Calculated properties

formula; space group; method; result
triclinic C5H7N5O6; P-1; r2SCAN+rVV10; "nearest neighbours (H–O) 0.97 Å; nearest neighbours (H–N) 1.03 Å; nearest neighbours (C–H) 1.07 Å; nearest neighbours (C–O) 1.23 Å; nearest neighbours (O–N) 1.24 Å; nearest neighbours (C–N) 1.32 Å"
Sr2VF7; P21/c; r2SCAN+U; "nearest neighbours (V–F) 1.97 Å; nearest neighbours (Sr–F) 2.43 Å"
hexagonal Y3Sc; P63/mmc; r2SCAN; "nearest neighbours (Y–Y) 3.49 Å; nearest neighbours (Y–Sc) 3.50 Å"
triclinic Nd6IrBr10; P-1; r2SCAN+rVV10; "nearest neighbours (Nd–Ir) 2.73 Å; nearest neighbours (Nd–Br) 2.88 Å"
monoclinic Li4Ca3Cr2N6; C2/m; r2SCAN; "nearest neighbours (Cr–N) 1.79 Å; nearest neighbours (Li–N) 1.99 Å; nearest neighbours (Ca–N) 2.42 Å"
tetragonal NaAcOCl2; P4/nmm; r2SCAN; "nearest neighbours (Ac–O) 2.46 Å; nearest neighbours (Na–Cl) 2.67 Å"
monoclinic V3Cl8; C2/m; r2SCAN+U+rVV10; nearest neighbours (V–Cl) 2.35 Å
β-PbO2; P42/mnm; r2SCAN; nearest neighbours (Pb–O) 2.17 Å
orthorhombic KNaSnS3; Cmcm; r2SCAN+rVV10; "nearest neighbours (Sn–S) 2.33 Å; nearest neighbours (Na–S) 2.88 Å; nearest neighbours (K–S) 3.25 Å"
tetragonal Nb4Co5Bi5; I-4; r2SCAN; "nearest neighbours (Nb–Co) 2.45 Å; nearest neighbours (Co–Bi) 2.56 Å"
Y4PdAl; C2/c; r2SCAN; "nearest neighbours (Y–Pd) 2.84 Å; nearest neighbours (Y–Al) 3.10 Å"
gamma-SeO2; -; r2SCAN+rVV10; nearest neighbours (Se–O) 1.62 Å
orthorhombic CoTeO3; Pnma; r2SCAN+U; "nearest neighbours (Te–O) 1.91 Å; nearest neighbours (Co–O) 2.09 Å"
monoclinic Na2UZrN4; P2/m; r2SCAN; "nearest neighbours (U–N) 2.13 Å; nearest neighbours (Zr–N) 2.21 Å; nearest neighbours (Na–N) 2.55 Å"
orthorhombic CoBe2; Cmcm; r2SCAN; "nearest neighbours (Be–Be) 2.19 Å; nearest neighbours (Co–Be) 2.20 Å"
monoclinic Mo4Mn2Zn3C3; C2/c; r2SCAN; "nearest neighbours (Mn–C) 2.06 Å; nearest neighbours (Mo–C) 2.07 Å; nearest neighbours (Mn–Zn) 2.71 Å"
CuPtO2; Pmna; r2SCAN+U; "nearest neighbours (Cu–O) 1.97 Å; nearest neighbours (Pt–O) 2.02 Å"
tetragonal Mn2TiSi; P4/mmm; r2SCAN; "nearest neighbours (Mn–Si) 2.56 Å; nearest neighbours (Mn–Ti) 2.56 Å"
monoclinic Eu2Ta2O7Cl2; C2/m; r2SCAN; "nearest neighbours (Ta–O) 1.91 Å; nearest neighbours (Eu–O) 2.35 Å; nearest neighbours (Eu–Cl) 2.84 Å"
cubic ScTaRh6; Fm-3m; r2SCAN; "nearest neighbours (Sc–Rh) 2.74 Å; nearest neighbours (Ta–Rh) 2.74 Å"
rhombohedral Li2PbGeCl6; R3; r2SCAN+rVV10; "nearest neighbours (Li–Cl) 2.40 Å; nearest neighbours (Ge–Cl) 2.46 Å; nearest neighbours (Pb–Cl) 2.77 Å"
orthorhombic Tl2SrThCl8; Pmmm; r2SCAN+rVV10; "nearest neighbours (Th–Cl) 2.77 Å; nearest neighbours (Sr–Cl) 2.98 Å; nearest neighbours (Tl–Cl) 3.08 Å"
monoclinic K5ReO6; C2/m; r2SCAN; "nearest neighbours (Re–O) 1.89 Å; nearest neighbours (K–O) 2.59 Å"
trigonal PaVI6; P-31m; r2SCAN+U+rVV10; "nearest neighbours (V–I) 2.88 Å; nearest neighbours (Pa–I) 3.03 Å"
low-temperature phase MnBi; -; r2SCAN; nearest neighbours (Mn–Bi) 2.91 Å
monoclinic Rb3Tl3AgCl8; C2/m; r2SCAN+rVV10; "nearest neighbours (Ag–Cl) 2.46 Å; nearest neighbours (Tl–Cl) 3.16 Å; nearest neighbours (Rb–Cl) 3.19 Å"
orthorhombic LaTc4Ge2; Cmmm; r2SCAN; "nearest neighbours (Tc–Tc) 2.53 Å; nearest neighbours (Tc–Ge) 2.60 Å; nearest neighbours (La–Ge) 3.23 Å"
triclinic C8H8N8O7; P-1; r2SCAN+rVV10; "nearest neighbours (H–N) 1.02 Å; nearest neighbours (C–H) 1.08 Å; nearest neighbours (O–N) 1.23 Å; nearest neighbours (C–O) 1.24 Å; nearest neighbours (N–N) 1.27 Å; nearest neighbours (C–N) 1.32 Å"
orthorhombic ZrFe5Al7; Imm2; r2SCAN; "nearest neighbours (Fe–Fe) 2.47 Å; nearest neighbours (Fe–Al) 2.48 Å; nearest neighbours (Zr–Al) 2.86 Å"
orthorhombic ZrTi2Al; Cmcm; r2SCAN; "nearest neighbours (Ti–Ti) 2.76 Å; nearest neighbours (Ti–Al) 2.87 Å; nearest neighbours (Zr–Ti) 2.95 Å"
orthorhombic ordered RuI2.5Cl0.5; Amm2; r2SCAN+rVV10; "nearest neighbours (Ru–Cl) 2.37 Å; nearest neighbours (Ru–I) 2.64 Å"
Y3Pd2Au; Cmmm; r2SCAN; "nearest neighbours (Y–Pd) 3.02 Å; nearest neighbours (Y–Au) 3.06 Å"